Computed values

Within r²SCAN+rVV10, orthorhombic silver trifluoride (P2$_1$2$_1$2$_1$) is found to have a density of 5.07 g cm⁻³, an energy relative to competing phases of 13 meV per atom and a cohesive energy per atom of 2.62 eV/atom.
Within r2SCAN meta-GGA, a (11$\bar{2}$0)-oriented rhombohedral Be$_2$TiO$_4$ surface (R$\bar{3}$) is found to have a γ$_{surf}$ of 1.2 J/m².